## Li₂VOF₄ (Cc)
r²SCAN+U results
computed min. direct gap: 1.74 eV

## YPt2GeSi (P4/nmm)
r2SCAN meta-GGA results
mean Bader atomic volume of yttrium: 15.3 Å3
mean Bader atomic volume of platinum: 23.5 Å3
mean Bader atomic volume of germanium: 15.4 Å3
mean Bader atomic volume of silicon: 11.1 Å3